DFT results

- CaAgMnCl6 (P-31c): r2SCAN+U convex hull distance ΔE$_{hull}$ 33 meV per atom, density of states at the Fermi level 0.23 per eV per atom, bare Sommerfeld coefficient 4.77 mJ/(mol K²), D$_{calc}$ 3.19 g/cm³
- Zr$_{4}$Hf$_{3}$ (P6$_{3}$/m, hexagonal): r2SCAN convex hull distance ΔE$_{hull}$ 35 meV per atom, energy of cohesion 5.97 eV/atom, density of states at the Fermi level 0.72 per eV per atom, bare Sommerfeld coefficient 11.90 mJ/(mol K²), D$_{calc}$ 9.28 g/cm³, heat of formation with spin-orbit effects included 0.007 eV/atom
- CrRh5Zn4 (P4/mmm): r2SCAN convex hull distance ΔE$_{hull}$ 17 meV per atom, energy of cohesion 4.05 eV/atom, density of states at the Fermi level 0.53 per eV per atom, bare Sommerfeld coefficient 12.4 mJ/(mol K²), D$_{calc}$ 10.3 g/cm³
- RhCuLa$_{2}$O$_{6}$ (P2$_{1}$/c, monoclinic): r2SCAN convex hull distance ΔE$_{hull}$ 0.0 meV per atom, energy of cohesion 5.75 eV/atom, density of states at the Fermi level 0.03 per eV per atom, bare Sommerfeld coefficient 0.8 mJ/(mol K²), D$_{calc}$ 7.34 g/cm³
- NiNb$_{2}$Ge$_{2}$ (C2/m, monoclinic): r2SCAN convex hull distance ΔE$_{hull}$ 34 meV per atom, energy of cohesion 5.52 eV/atom, density of states at the Fermi level 0.21 per eV per atom, bare Sommerfeld coefficient 2.45 mJ/(mol K²), D$_{calc}$ 8.56 g/cm³
- Al$_{2}$Cu$_{2}$Pd$_{2}$HfMg (P$\bar{4}$m2, tetragonal): r2SCAN convex hull distance ΔE$_{hull}$ 81 meV per atom, energy of cohesion 4.44 eV/atom, density of states at the Fermi level 0.38 per eV per atom, bare Sommerfeld coefficient 7.20 mJ/(mol K²), D$_{calc}$ 8.20 g/cm³, heat of formation with spin-orbit effects included -0.530 eV/atom
- AlGa$_{8}$Sc$_{2}$ (P4/mmm, tetragonal): r2SCAN convex hull distance ΔE$_{hull}$ 62 meV per atom, energy of cohesion 3.43 eV/atom, density of states at the Fermi level 0.29 per eV per atom, bare Sommerfeld coefficient 7.6 mJ/(mol K²), D$_{calc}$ 5.80 g/cm³
- Bi$_{3}$Pd$_{2}$Sr (C2/m, monoclinic): r2SCAN+rVV10 convex hull distance ΔE$_{hull}$ 128 meV per atom, energy of cohesion 3.50 eV/atom, density of states at the Fermi level 0.42 per eV per atom, bare Sommerfeld coefficient 5.94 mJ/(mol K²), D$_{calc}$ 9.82 g/cm³, heat of formation with spin-orbit effects included -0.398 eV/atom
- Zr3Te4S2 (P3m1): r2SCAN+rVV10 convex hull distance ΔE$_{hull}$ 13 meV per atom, energy of cohesion 5.08 eV/atom, density of states at the Fermi level 0.12 per eV per atom, bare Sommerfeld coefficient 2.52 mJ/(mol K²), D$_{calc}$ 5.54 g/cm³, heat of formation with spin-orbit effects included -1.288 eV/atom
- CuPd$_{6}$W (P4/mmm, tetragonal): r2SCAN convex hull distance ΔE$_{hull}$ 18 meV per atom, energy of cohesion 4.65 eV/atom, density of states at the Fermi level 0.45 per eV per atom, bare Sommerfeld coefficient 8.48 mJ/(mol K²), D$_{calc}$ 12.66 g/cm³, heat of formation with spin-orbit effects included -0.084 eV/atom
- Ga$_{2}$Pd$_{3}$Sc$_{2}$ (C2/m, monoclinic): r2SCAN convex hull distance ΔE$_{hull}$ 77 meV per atom, energy of cohesion 4.53 eV/atom, density of states at the Fermi level 0.50 per eV per atom, bare Sommerfeld coefficient 8.26 mJ/(mol K²), D$_{calc}$ 7.61 g/cm³
- RuFeS$_{2}$ (P$\bar{4}$m2, tetragonal): r2SCAN+rVV10 convex hull distance ΔE$_{hull}$ 190 meV per atom, energy of cohesion 4.81 eV/atom, density of states at the Fermi level 0.08 per eV per atom, bare Sommerfeld coefficient 0.76 mJ/(mol K²), D$_{calc}$ 5.25 g/cm³
- PtPdAcO$_{6}$ (P$\bar{3}$1c, trigonal): r2SCAN convex hull distance ΔE$_{hull}$ 76 meV per atom, energy of cohesion 4.80 eV/atom, density of states at the Fermi level 0.56 per eV per atom, bare Sommerfeld coefficient 11.88 mJ/(mol K²), D$_{calc}$ 8.15 g/cm³, heat of formation with spin-orbit effects included -1.449 eV/atom
- Ti2Rh3Zn (P4/mmm): r2SCAN convex hull distance ΔE$_{hull}$ 35 meV per atom, energy of cohesion 5.33 eV/atom, density of states at the Fermi level 0.57 per eV per atom, bare Sommerfeld coefficient 8.04 mJ/(mol K²), D$_{calc}$ 9.11 g/cm³
- TiNp$_{3}$Na$_{4}$S$_{8}$ (R$\bar{3}$m, rhombohedral): r2SCAN convex hull distance ΔE$_{hull}$ 30 meV per atom, energy of cohesion 4.67 eV/atom, density of states at the Fermi level 0.05 per eV per atom, bare Sommerfeld coefficient 2.1 mJ/(mol K²), D$_{calc}$ 5.06 g/cm³, heat of formation with spin-orbit effects included -1.781 eV/atom
- RuSc$_{2}$ (I4/mmm, tetragonal): r2SCAN convex hull distance ΔE$_{hull}$ 0.0 meV per atom, energy of cohesion 5.29 eV/atom, density of states at the Fermi level 0.12 per eV per atom, bare Sommerfeld coefficient 0.87 mJ/(mol K²), D$_{calc}$ 5.33 g/cm³
- Rb$_{8}$O$_{2}$Cl$_{3}$ (C2/m, monoclinic): r2SCAN+rVV10 convex hull distance ΔE$_{hull}$ 82 meV per atom, energy of cohesion 2.75 eV/atom, density of states at the Fermi level 0.12 per eV per atom, bare Sommerfeld coefficient 3.5 mJ/(mol K²), D$_{calc}$ 2.68 g/cm³
- Ta$_{12}$Li$_{3}$O$_{31}$ (Pm, monoclinic): r2SCAN convex hull distance ΔE$_{hull}$ 61 meV per atom, energy of cohesion 7.07 eV/atom, density of states at the Fermi level 0.009 per eV per atom, bare Sommerfeld coefficient 0.9 mJ/(mol K²), D$_{calc}$ 7.60 g/cm³, heat of formation with spin-orbit effects included -2.974 eV/atom
- CrB-type GaLu: r2SCAN convex hull distance ΔE$_{hull}$ 0.0 meV per atom, energy of cohesion 4.27 eV/atom, density of states at the Fermi level 0.54 per eV per atom, bare Sommerfeld coefficient 2.56 mJ/(mol K²), D$_{calc}$ 9.24 g/cm³
- BiAu$_{6}$CuBa$_{2}$ (C2/m, monoclinic): r2SCAN convex hull distance ΔE$_{hull}$ 122 meV per atom, energy of cohesion 3.53 eV/atom, density of states at the Fermi level 0.34 per eV per atom, bare Sommerfeld coefficient 8.0 mJ/(mol K²), D$_{calc}$ 11.07 g/cm³, heat of formation with spin-orbit effects included -0.433 eV/atom
- Ba8RhPdAu2 (P2/m): r2SCAN convex hull distance ΔE$_{hull}$ 0.0 meV per atom, energy of cohesion 3.19 eV/atom, density of states at the Fermi level 0.47 per eV per atom, bare Sommerfeld coefficient 13.2 mJ/(mol K²), D$_{calc}$ 5.13 g/cm³, heat of formation with spin-orbit effects included -0.462 eV/atom
- In$_{2}$Au$_{2}$Sr (Pnma, orthorhombic): r2SCAN convex hull distance ΔE$_{hull}$ 0.0 meV per atom, energy of cohesion 3.33 eV/atom, density of states at the Fermi level 0.43 per eV per atom, bare Sommerfeld coefficient 5.10 mJ/(mol K²), D$_{calc}$ 9.52 g/cm³, heat of formation with spin-orbit effects included -0.653 eV/atom
- Zn$_{8}$AuCa$_{3}$ (R3m, rhombohedral): r2SCAN convex hull distance ΔE$_{hull}$ 108 meV per atom, energy of cohesion 2.05 eV/atom, density of states at the Fermi level 0.37 per eV per atom, bare Sommerfeld coefficient 10.4 mJ/(mol K²), D$_{calc}$ 6.41 g/cm³, heat of formation with spin-orbit effects included -0.268 eV/atom
- Pt$_{4}$GdLi (F$\bar{4}$3m, cubic): r2SCAN convex hull distance ΔE$_{hull}$ 0.0 meV per atom, energy of cohesion 5.65 eV/atom, density of states at the Fermi level 0.75 per eV per atom, bare Sommerfeld coefficient 10.62 mJ/(mol K²), D$_{calc}$ 14.7 g/cm³, heat of formation with spin-orbit effects included -0.910 eV/atom